Calculations on Ge3CdS2Te2 in P4/mmm, No. 123 with PET-MAD-S 1.6 (machine-learned potential) yield a unit cell volume of 191.6 Å³ and a number of atoms in the cell of 8.
With DFT-r2SCAN, we obtain for Li6Si in R-3m, No. 166 a unit cell volume (hexagonal axes, Z = 3) of 349.9 Å³.
With r2SCAN+rVV10, we obtain for CrP2H in R-3m, No. 166 a unit cell volume (hexagonal axes) of 314.2 Å³ and a number of atoms in the cell of 24.
Calculations on CoTaB4 in Cmmm, No. 65 with DFT-PBE yield a unit cell volume of 199.7 Å³, a number of formula units Z of 4 and a volume per atom of 8.320 Å³.
With DFT-r2SCAN, we obtain for PbMgCa in F-43m, No. 216 a unit cell volume (12 atoms) of 370.3 Å³.
Calculations on GaAg3Ca2 in R-3m, No. 166 with DFT-PBEsol yield a unit cell volume (hexagonal axes) of 373.4 Å³, a number of formula units Z of 3 and a volume per atom of 20.75 Å³.
With r2SCAN+rVV10, we obtain for La2Ir2Zn in Immm a unit cell volume of 217.2 Å³, a number of atoms in the cell of 10 and a volume per atom of 21.72 Å³.
Calculations on Cd3HgTe4 in P-43m, No. 215 with r2SCAN+rVV10 yield a unit cell volume of 277.4 Å³ and a number of atoms in the cell of 8.
With DFT (LDA), we obtain for Nb2Ru in I4/mcm a unit cell volume (12 atoms) of 196.9 Å³ and a volume per atom of 16.41 Å³.
Calculations on TaHfSr2O6 in C2/m, No. 12 with DFT (LDA) yield a unit cell volume of 256.6 Å³, a number of atoms in the cell of 20 and a volume per atom of 12.83 Å³.
With DFT-PBE, we obtain for LiNa2F3 in P-3m1, No. 164 a unit cell volume of 69.07 Å³ and a number of formula units Z of 1.
With PBEsol+D3(BJ), we obtain for normal spinel magnesium orthostannate in Fd-3m, No. 227 a unit cell volume (56 atoms) of 620.1 Å³.
Calculations on TiBaN2 in P4/nmm, No. 129 with DFT-r2SCAN yield a unit cell volume of 127.8 Å³ and a number of atoms in the cell of 8.
With DFT-PBEsol, we obtain for In3PtSn8 in Pm-3m a unit cell volume of 333.6 Å³ and a number of formula units Z of 1.
Calculations on Pt3Co in P4/mmm, No. 123 with DFT-r2SCAN yield a unit cell volume of 57.41 Å³, a number of atoms in the cell of 4 and a volume per atom of 14.35 Å³.
Calculations on LaFClI in R3m, No. 160 with HSE06+D3(BJ) yield a unit cell volume (hexagonal axes, Z = 3) of 316.7 Å³.